Within r2SCAN+rVV10, the BP (110) [F-43m]/LaScO$_3$ (100) [Pnma] interface is found to have a work of separation (WoS) of 1.94 J m-2, a shortest interatomic distance across the interface of 1.46 Å and an interface dipole of 2.33 eV.